PtFeTe4 (space group P2/m); r2SCAN+rVV10; bare plasma frequency ω_pl: 2.35 eV; v_F,rms: 3.57 ×10⁵ m/s; product of resistivity and mean free path: 35.9 ×10⁻¹⁶ Ω m²; ω_p,min: 2.01 eV; largest intraband plasma frequency: 2.51 eV; resistivity × MFP along the best axis: 30.3 ×10⁻¹⁶ Ω m²
Cu7Ag2 (space group I4/mmm); r2SCAN; bare plasma frequency ω_pl: 8.55 eV; v_F,rms: 11.2 ×10⁵ m/s; product of resistivity and mean free path: 7.65 ×10⁻¹⁶ Ω m²; ω_p,min: 8.23 eV; largest intraband plasma frequency: 8.70 eV; resistivity × MFP along the best axis: 7.19 ×10⁻¹⁶ Ω m²
AuAg4Pt (space group P4/mmm); r2SCAN; bare plasma frequency ω_pl: 7.43 eV; v_F,rms: 10.6 ×10⁵ m/s; product of resistivity and mean free path: 10.0 ×10⁻¹⁶ Ω m²; ω_p,min: 6.67 eV; largest intraband plasma frequency: 7.79 eV; resistivity × MFP along the best axis: 8.92 ×10⁻¹⁶ Ω m²
Tl5Ho3 (space group Cmcm); r2SCAN; bare plasma frequency ω_pl: 3.33 eV; v_F,rms: 4.93 ×10⁵ m/s; product of resistivity and mean free path: 23.3 ×10⁻¹⁶ Ω m²; ω_p,min: 3.15 eV; largest intraband plasma frequency: 3.50 eV; resistivity × MFP along the best axis: 21.7 ×10⁻¹⁶ Ω m²
VNb3 (space group Fm-3m); r2SCAN; bare plasma frequency ω_pl: 4.21 eV; v_F,rms: 3.66 ×10⁵ m/s; product of resistivity and mean free path: 11.3 ×10⁻¹⁶ Ω m²
Al2GaSc8 (space group Immm); r2SCAN; bare plasma frequency ω_pl: 1.25 eV; v_F,rms: 1.39 ×10⁵ m/s; product of resistivity and mean free path: 49.1 ×10⁻¹⁶ Ω m²; ω_p,min: 0.92 eV; largest intraband plasma frequency: 1.48 eV; resistivity × MFP along the best axis: 39.3 ×10⁻¹⁶ Ω m²
RhFe4Mo (space group F-43m); r2SCAN; bare plasma frequency ω_pl: 3.14 eV; v_F,rms: 2.47 ×10⁵ m/s; product of resistivity and mean free path: 13.7 ×10⁻¹⁶ Ω m²; spin polarisation of the current: 1 %
Sc3Mn2RuGe3 (space group Amm2); r2SCAN; bare plasma frequency ω_pl: 2.25 eV; v_F,rms: 2.47 ×10⁵ m/s; product of resistivity and mean free path: 25.4 ×10⁻¹⁶ Ω m²; ω_p,min: 0.89 eV; largest intraband plasma frequency: 3.46 eV; resistivity × MFP along the best axis: 11.2 ×10⁻¹⁶ Ω m²